When copper mercury indium selenide (CuHg₂InSe₄) (space group I-42m, tetragonal) (temperature: 300, mass of: Hg, mass: 89.0) is calculated with Boltzmann equation in r²SCAN, with Hg's mass set to 89 (remark: without scattering by electrons), the Tr(κph)/3 at T = 300 K from the phonon Boltzmann equation at the r2SCAN level, with one atomic species assigned a different mass is 1.66 W m-1 K-1, the largest principal value of the r2SCAN BTE lattice thermal conductivity tensor at 300 K with the mass of one element artificially altered is 1.73 W m-1 K-1, the κ_lat along the lowest-conductivity axis (T = 300 K, BTE, r²SCAN, mass of one atomic species changed) is 1.50 W m-1 K-1, the r2SCAN-BTE phonon thermal conductivity anisotropy factor (highest/lowest direction) at 300 K after changing the atomic mass of one element is 1.15, the mean phonon thermal conductivity of the isotopically pure crystal at 300 K from the Boltzmann transport equation in r2SCAN, with the mass of one element altered is 1.66 W m-1 K-1 and the BTE-calculated LTC along the a axis at 300 K using r2SCAN with one element assigned a different mass is 1.73 W m-1 K-1.
We ran Boltzmann equation in r²SCAN, with Zn's mass set to 114.8 on Cu2ZnSiSe4 (space group I-4) (temperature: 300, mass of: Zn, mass: 114.8) and found that its Tr(κph)/3 at T = 300 K from the phonon Boltzmann equation at the r2SCAN level, with one atomic species assigned a different mass is 4.77 W m-1 K-1, its largest principal value of the r2SCAN BTE lattice thermal conductivity tensor at 300 K with the mass of one element artificially altered is 4.84 W m-1 K-1, its κ_lat along the lowest-conductivity axis (T = 300 K, BTE, r²SCAN, mass of one atomic species changed) is 4.73 W m-1 K-1, its r2SCAN-BTE phonon thermal conductivity anisotropy factor (highest/lowest direction) at 300 K after changing the atomic mass of one element is 1.02, its mean phonon thermal conductivity of the isotopically pure crystal at 300 K from the Boltzmann transport equation in r2SCAN, with the mass of one element altered is 4.82 W m-1 K-1 and its average frequency-normalised phonon broadening at 300 K from Boltzmann transport in r2SCAN with a modified mass for one element is 2.68 %.